Computed values

Within r2SCAN with HSE06 band edges, TaV2 on O-terminated diamond(110) (remark: this method failed its lab check) is found to have an electron Schottky barrier of 3.99 eV and a hole Schottky barrier of 1.30 eV.
Within r2SCAN with HSE06 band edges, the TaB–3C-SiC(110) interface (remark: this method failed its lab check) is found to have an electron Schottky barrier of 0.36 eV and a hole Schottky barrier of 1.86 eV.
Within r2SCAN+rVV10 with HSE06 band edges, Zr2Ni(211) on a Mg2Sn(110) substrate (remark: this method failed a lab check: a barrier's change between two metals on one substrate) is found to have an electron Schottky barrier of 0.15 eV and a hole Schottky barrier of -0.11 eV.
Ti2AlN(0001) on a Si3Ge(112) [diamond structure (110)] substrate was studied in r2SCAN+rVV10 with HSE06 band edges (remark: this method failed a lab check: a barrier's change between two metals on one substrate), where its electron Schottky barrier equals 0.33 eV and its hole Schottky barrier equals 0.49 eV.
SnO2(110) with an In(101) overlayer was studied in r2SCAN+rVV10 with HSE06 band edges, where its electron Schottky barrier equals -0.31 eV.
Within r2SCAN+rVV10 with HSE06 band edges, Ru(0001) on MgSiN2(010) (β-NaFeO2 structure) is found to have an electron Schottky barrier of 3.02 eV.
Within r2SCAN+rVV10 with HSE06 band edges, NiMnSb(100) on an Ag2SiS3(001) substrate (remark: this method failed a lab check: a barrier's change between two metals on one substrate) is found to have an electron Schottky barrier of 1.09 eV and a hole Schottky barrier of 1.42 eV.
Within r2SCAN with HSE06 band edges, the YPd3–GaP(110) interface (remark: this method failed its lab check) is found to have an electron Schottky barrier of 1.50 eV and a hole Schottky barrier of 0.73 eV.